InV6Se8 (space group P-1) was studied in r2SCAN meta-GGA, where its avg. Bader vol. (In) equals 29.3 Å3, its avg. Bader vol. (V) equals 10.9 Å3 and its avg. Bader vol. (Se) equals 26.1 Å3.
Tl2Hg3Te4 (space group C2/c) was studied in r²SCAN+rVV10, where its avg. Bader vol. (Tl) equals 31.1 Å3, its avg. Bader vol. (Hg) equals 27.1 Å3 and its avg. Bader vol. (Te) equals 36.6 Å3.